Formula; Space group; Method; Result
BaAlSn; P-6m2; r²SCAN; "energy above hull (E_hull) 15 meV/atom; cohesive energy 3.53 eV atom⁻¹; electronic DOS g(EF) 0.45 per eV per atom; bare Sommerfeld coefficient 3.15 mJ/(mol K²); density 4.81 g/cc; formation energy per atom including spin-orbit coupling -0.563 eV atom⁻¹"
Mn2CoGe; P4/mmm; r²SCAN; "energy above hull (E_hull) 43 meV/atom; cohesive energy 3.95 eV atom⁻¹; electronic DOS g(EF) 0.29 per eV per atom; bare Sommerfeld coefficient 2.72 mJ/(mol K²); density 7.52 g/cc"
Y2NbPt4Ge3; P-4m2; r²SCAN; "energy above hull (E_hull) 64 meV/atom; cohesive energy 5.84 eV atom⁻¹; electronic DOS g(EF) 0.57 per eV per atom; bare Sommerfeld coefficient 13.4 mJ/(mol K²); density 11.27 g/cc; formation energy per atom including spin-orbit coupling -0.924 eV atom⁻¹"
Mg2Ni2Ga; C2/c; r²SCAN; "energy above hull (E_hull) 52 meV/atom; cohesive energy 3.39 eV atom⁻¹; electronic DOS g(EF) 0.33 per eV per atom; bare Sommerfeld coefficient 3.85 mJ/(mol K²); density 5.19 g/cc"
Au4Ge; Cmmm; r²SCAN; "energy above hull (E_hull) 93 meV/atom; cohesive energy 3.42 eV atom⁻¹; electronic DOS g(EF) 0.34 per eV per atom; bare Sommerfeld coefficient 3.95 mJ/(mol K²); density 15.4 g/cc; formation energy per atom including spin-orbit coupling 0.097 eV atom⁻¹"
YPuBr5; P21/m; r²SCAN+rVV10; "energy above hull (E_hull) 0.0 meV/atom; cohesive energy 4.21 eV atom⁻¹; electronic DOS g(EF) 0.13 per eV per atom; bare Sommerfeld coefficient 2.10 mJ/(mol K²); density 5.82 g/cc; formation energy per atom including spin-orbit coupling -1.970 eV atom⁻¹"
Ba8Pt4Au; Cm; r²SCAN; "energy above hull (E_hull) 73 meV/atom; cohesive energy 3.95 eV atom⁻¹; electronic DOS g(EF) 0.48 per eV per atom; bare Sommerfeld coefficient 14.7 mJ/(mol K²); density 5.87 g/cc; formation energy per atom including spin-orbit coupling -0.635 eV atom⁻¹"
Pd3Cu4Au2; C2/m; r²SCAN; "energy above hull (E_hull) 12 meV/atom; cohesive energy 3.98 eV atom⁻¹; electronic DOS g(EF) 0.26 per eV per atom; bare Sommerfeld coefficient 5.49 mJ/(mol K²); density 12.74 g/cc; formation energy per atom including spin-orbit coupling -0.131 eV atom⁻¹"
TiVMnFe; F-43m; r²SCAN; "energy above hull (E_hull) 76 meV/atom; cohesive energy 4.46 eV atom⁻¹; electronic DOS g(EF) 0.59 per eV per atom; bare Sommerfeld coefficient 5.52 mJ/(mol K²); density 6.53 g/cc"
Y2TiNbSi2; P-4m2; r²SCAN; "energy above hull (E_hull) 8 meV/atom; cohesive energy 5.50 eV atom⁻¹; electronic DOS g(EF) 0.52 per eV per atom; bare Sommerfeld coefficient 7.38 mJ/(mol K²); density 5.02 g/cc"
CoRhP; Pnma; r²SCAN; "energy above hull (E_hull) 69 meV/atom; cohesive energy 5.10 eV atom⁻¹; electronic DOS g(EF) 0.55 per eV per atom; bare Sommerfeld coefficient 3.87 mJ/(mol K²); density 9.17 g/cc"
AgRhSe4; P2/m; r²SCAN; "energy above hull (E_hull) 34 meV/atom; cohesive energy 3.35 eV atom⁻¹; electronic DOS g(EF) 0.15 per eV per atom; bare Sommerfeld coefficient 2.10 mJ/(mol K²); density 6.65 g/cc"
Sr6Pd2Au; P-31m; r²SCAN; "energy above hull (E_hull) 24 meV/atom; cohesive energy 2.97 eV atom⁻¹; electronic DOS g(EF) 0.58 per eV per atom; bare Sommerfeld coefficient 12.24 mJ/(mol K²); density 4.37 g/cc; formation energy per atom including spin-orbit coupling -0.478 eV atom⁻¹"
Sc3CuAu2Zn3; P-62m; r²SCAN; "energy above hull (E_hull) 0.0 meV/atom; cohesive energy 3.60 eV atom⁻¹; electronic DOS g(EF) 0.57 per eV per atom; bare Sommerfeld coefficient 12.06 mJ/(mol K²); density 8.36 g/cc; formation energy per atom including spin-orbit coupling -0.603 eV atom⁻¹"
MnNi5As; P4/mmm; r²SCAN; "energy above hull (E_hull) 45 meV/atom; cohesive energy 4.37 eV atom⁻¹; electronic DOS g(EF) 0.67 per eV per atom; bare Sommerfeld coefficient 10.99 mJ/(mol K²); density 8.35 g/cc"
La3CS2; C2/c; r²SCAN; "energy above hull (E_hull) 31 meV/atom; cohesive energy 5.93 eV atom⁻¹; electronic DOS g(EF) 0.32 per eV per atom; bare Sommerfeld coefficient 4.50 mJ/(mol K²); density 5.59 g/cc"